First-principles data

crystal	space group	case	theory	remark	result
PtSn2Te6	P-3m1	-	rVV10	-	volume 30.5 Å³ per atom
AuZnAgSiTe4	I-4	temperature: 300	Boltzmann equation in PET-MAD, on a structure that the potential relaxed and DFT didn't	-	mean width of the phonons, as a share of their frequency, at 300 K by the Boltzmann equation in a learned potential 10.16 %
Ag3P11	Cm	-	r²SCAN	-	elastic constant (C11) 158 GPa; elastic constant (C12) 22.6 GPa; elastic constant (C13) 34.4 GPa; elastic constant (C22) 106 GPa; elastic constant (C23) 39.2 GPa; elastic constant (C33) 85.4 GPa
Ba2SbAsO6	Cm	-	B3PW91	-	computed band gap 1.81 eV
(001) Hf3AlLaSr5Ge2O18 surface	P21/m	against: GaN	HSE06, as a correction to r2SCAN	from the mean of two faces 1.3 eV apart; about 0.3 eV more on a face of like energy	surface ionisation energy by HSE06 5.54 eV; surface electron affinity by HSE06 -0.44 eV
YPd5Si2	Immm	-	r²SCAN	-	formation energy -0.80 eV per atom
MnVP2O8F2	P-1	-	r2SCAN+U	-	mean Bader charge (Mn) 1.99 e; mean Bader charge (V) 2.54 e; mean Bader charge (P) 3.90 e; mean Bader charge (O) -1.38 e; mean Bader charge (F) -0.64 e
BaMgCdF6	Imma	-	r²SCAN	-	field gradient Vzz (Ba) -15.7 ×10²¹ V/m²; field gradient's asymmetry (Ba) 0.10; quadrupole coupling size (Ba) 89.5 MHz; highest NQR line (Ba) 44.8 MHz; field gradient Vzz (Mg) 1.20 ×10²¹ V/m²; field gradient's asymmetry (Mg) 0.38
ordered Hf0.5Zr0.5TaGe	I4mm	-	r²SCAN	-	states at Fermi level with spin-orbit coupling 0.40 per eV per atom
Rb2YP2S7	C2	-	r2SCAN+rVV10	-	field gradient Vzz (Y) -5.52 ×10²¹ V/m²; field gradient's asymmetry (Y) 0.26
PtY6Se4	Cmcm	-	r²SCAN	-	mean Bader basin volume (Y) 17.8 Å³; mean Bader basin volume (Pt) 42.4 Å³; mean Bader basin volume (Se) 31.3 Å³
Ag3SbCl8	C222	-	HSE06	-	computed band gap 1.38 eV
RuSc2Ge	P4/mmm	-	r²SCAN	-	volume 17.2 Å³ per atom
ScFeKS3	P21/m	-	r²SCAN	-	energy above hull 11 meV/atom; cohesive energy 4.61 eV/atom; density 2.81 g/cm³
orthorhombic ruthenium diboride	-	T/K = 300	r²SCAN	metallic, and in good metals electrons carry most of the heat; the lattice part leaves out scattering by electrons, so may be too high	electronic thermal conductivity by Wiedemann Franz at 300 K 26 W/(m K); lattice thermal conductivity 42 W/(m K); isotopically pure lattice thermal conductivity 53 W/(m K); lattice thermal conductivity in 100 nm grains 23 W/(m K); lattice thermal diffusivity 14 mm²/s; isochoric heat capacity 3.01 MJ/(m³ K); heat capacity weighted anharmonic linewidth percent of frequency 0.39
PtAgSbS3	P212121	-	HSE06	-	computed least direct gap 1.68 eV; computed band gap with spin-orbit coupling 1.63 eV; computed least direct gap with spin-orbit coupling 1.64 eV